## NaCl-type scandium monoxide
DFT-PBE results
unit-cell volume: 89.28 Å³
number of atoms in the cell: 8

## hexagonal molybdenum phosphide
DFT-PBEsol results
unit cell volume: 28.26 Å³
number of atoms in the cell: 2

## GaSc2AlN4 (Pmmm)
SevenNet-0 (machine-learned potential) results
cell volume V: 83.42 Å³
number of atoms in the cell: 8

## LiAlC (P4/nmm, tetragonal)
DFT-r2SCAN results
cell volume: 65.22 Å³
number of atoms in the cell: 6

## Ta₂Nb₂Ru (C2/m, monoclinic)
DFT-r2SCAN results
volume of the conventional unit cell (Z = 2): 169.3 Å³

## Sc₄Se₅ (C2/c, monoclinic)
r2SCAN+rVV10 results
unit-cell volume: 2370 Å³
number of atoms in the cell: 108
volume per atom: 21.94 Å³

## Si₂CSn (Cm, monoclinic)
DFT-PBEsol results
unit cell volume (16 atoms): 281.1 Å³
volume per atom: 17.57 Å³

## HfNbSiN (R3m, rhombohedral)
HSE12 results
unit cell volume (hexagonal axes): 171.8 Å³
number of atoms in the cell: 12
volume per atom: 14.32 Å³

## Au2CuIn (I4/mmm)
DFT-r2SCAN results
cell volume V (8 atoms): 135.8 Å³

## Pb5SSe2Te2 (R3m)
GFN1-xTB (tight binding) results
unit-cell volume (hexagonal axes): 1623 Å³
number of atoms in the cell: 60

## silica (SiO₂) (I4₁/amd, tetragonal)
BKS (force field) results
unit-cell volume: 98.38 Å³
number of atoms in the cell: 12
volume per atom: 8.198 Å³

## NiNb2O6 (Pbcn)
r2SCAN+U results
unit cell volume: 401.8 Å³
number of formula units Z: 4
volume per atom: 11.16 Å³

## Ag2AlBSe4 (I-4)
DFT-PBEsol results
unit-cell volume: 340.6 Å³
number of formula units Z: 2

## ordered GaP₀.₂₅As₀.₇₅ (Cm, monoclinic)
DFT-PBEsol results
conventional cell volume: 358.3 Å³
number of atoms in the cell: 16

## ordered Cd₀.₅Zn₀.₅Se (R3m, rhombohedral)
DFT (LDA) results
unit cell volume (hexagonal axes): 297.2 Å³
number of atoms in the cell: 12

## GaAl₂As₂P (Cm, monoclinic)
SCAN results
cell volume: 264.2 Å³
number of formula units Z: 2